Task: estimate the r2SCAN meta-GGA result for Au₂Ca₅Pt₂ (space group No. 64).
Answer: energy above the convex hull 18 meV atom⁻¹, E_coh per atom 4.05 eV per atom, DOS at EF 0.47 per eV per atom, bare electronic specific heat coefficient γ 9.99 mJ/(mol K²), ρ_calc 7.24 g/cc and energy of formation including the spin-orbit interaction -0.840 eV per atom

Q: What does r2SCAN+rVV10 give for Ba₄FN₂ (space group No. 166)?
A: The energy above the convex hull is 0.0 meV atom⁻¹, the E_coh per atom is 4.20 eV per atom, the DOS at EF is 0.33 per eV per atom, the bare electronic specific heat coefficient γ is 5.39 mJ/(mol K²) and the ρ_calc is 5.12 g/cc.

Q: What does r2SCAN, quasi-harmonic to first order, at constant pressure, with the electrons' part, if any give for Ge₄Li₄Nd₃ (space group No. 71)?
A: The heat capacity at constant pressure at 300 K (r2SCAN) is 253 J/(mol K).

Q: What does PBEsol+DMFT give for CoIr3 (space group P4/mmm)?
A: The Sommerfeld parameter γ is 16.444 mJ/(mol K²).

Task: estimate the PBEsol+DMFT result for AlFe₃Ga₂Ni₃Ta₃ (space group No. 44).
Answer: Sommerfeld parameter γ 47.58 mJ/(mol K²)

Task: estimate the r2SCAN meta-GGA result for In₃NiPt₁₂ (space group No. 123).
Answer: energy above the convex hull 17 meV atom⁻¹, E_coh per atom 5.33 eV per atom, DOS at EF 0.83 per eV per atom, bare electronic specific heat coefficient γ 31.2 mJ/(mol K²), ρ_calc 18.09 g/cc and energy of formation including the spin-orbit interaction -0.304 eV per atom

Q: What does r2SCAN meta-GGA give for GeScTb (space group No. 139)?
A: The constant-volume heat capacity at 50 K is 27.0 J/(mol K), the constant-volume heat capacity at 100 K is 53.7 J/(mol K), the constant-volume heat capacity at 200 K is 68.4 J/(mol K), the constant-volume heat capacity at 298 K is 71.7 J/(mol K), the constant-volume heat capacity at 600 K is 74.1 J/(mol K) and the constant-volume heat capacity at 1000 K is 74.4 J/(mol K).

Task: estimate the r2SCAN+rVV10 result for Ba6SbSe2I3 (space group C2/m).
Answer: energy above the convex hull 0.0 meV atom⁻¹, E_coh per atom 4.07 eV per atom, DOS at EF 0.37 per eV per atom, bare electronic specific heat coefficient γ 10.6 mJ/(mol K²), ρ_calc 5.07 g/cc and energy of formation including the spin-orbit interaction -1.903 eV per atom